Simulation summary

rhombohedral ordered Mg0.5Hg0.5S (R3m) was studied in r²SCAN+rVV10, where its atomic volume equals 24.0 A^3/atom.